rhombohedral LiS2Y in R-3m, no. 166 was studied in r2SCAN+rVV10, where its conduction-band effective mass equals 0.46 mₑ.
Within r2SCAN+rVV10, Ra2AsBr in R-3m is found to have a computed smallest direct gap of 1.40 eV.